Cr2Zn9Ga3 [P-3m1]
functional: r²SCAN
net magnetic moment: 0.00 μB/formula unit

TlIn3Ga4N8 [P-4]
functional: r²SCAN
total spin moment: 0.00 μB per formula unit

orthorhombic Hf2ZnAl5 [Pbam]
functional: r²SCAN
net magnetic moment: 0.00 μB/formula unit

Cs2KMoBrCl5 [I4mm]
functional: BEEF-vdW
remark: another spin order may be lower
magnetic moment per formula unit: 3.0 μB

CuAuGeSe3 [P21/c]
functional: r²SCAN+rVV10
magnetic moment per formula unit: 0.00 μB

hexagonal ZrMnGaC [P-6m2]
functional: r²SCAN
remark: another spin order may be lower
magnetic moment: 1.74 μB/formula unit

orthorhombic In2TeS4 [Pmma]
functional: r²SCAN
magnetic moment per formula unit: 0.00 μB

Ni5Te3 [Pmmn]
functional: r²SCAN
magnetic moment: 0.00 μB/formula unit

rhombohedral SrBi2Se4 [R-3m]
functional: rev-vdW-DF2
total magnetic moment: 0.00 μB/formula unit

tetragonal SrIr2Ge2 [I4/mmm]
functional: r²SCAN+rVV10
magnetic moment: 0.00 μB/formula unit

cubic HgCd3Te4 [P-43m]
functional: r²SCAN+rVV10
magnetic moment per formula unit: 0.00 μB

orthorhombic Sm3Ir2Si2 [Cmcm]
functional: r²SCAN
remark: 4f moments left out
magnetic moment: 0.00 μB/formula unit

monoclinic silver diphosphide (AgP2) [P21/c]
functional: r²SCAN
net magnetic moment per formula unit: 0.00 μB

hexagonal Sr3GaN3 [P63/m]
functional: r²SCAN+rVV10
total magnetic moment per formula unit: 0.00 μB

hexagonal Pd2SbPo [P-6m2]
functional: r²SCAN
total magnetic moment: 0.00 μB per formula unit

rhombohedral CrBiS2 [R-3m]
functional: r²SCAN
total magnetic moment: 0.00 μB/formula unit

monoclinic NaBaSr2GaSbAsTe2 [P21/c]
functional: r²SCAN+rVV10
magnetic moment per formula unit: 0.00 μB

Er3GaO [Pm-3m]
functional: HSE
remark: another spin order may be lower
total spin moment: 9.20 μB per formula unit

Co4Ga3Pb [P4/mmm]
functional: WC
remark: another spin order may be lower
total spin moment per formula unit: 0.77 μB

rhombohedral Nb2IrCo [R-3m]
functional: vdW-DF
total magnetic moment per formula unit: 0.00 μB

triclinic RbPuGe2Br8 [P-1]
functional: r²SCAN+rVV10
net moment per formula unit: 5.00 μB

Sr2UN3Cl [P63/mmc]
functional: r²SCAN
magnetic moment per formula unit: 0.00 μB

tetragonal Tl2CoP2O7 [P-421m]
functional: PBE+U
net magnetic moment: 0.00 μB/formula unit

orthorhombic BaIn2O4 [Pnma]
functional: r²SCAN+rVV10
magnetic moment: 0.00 μB per formula unit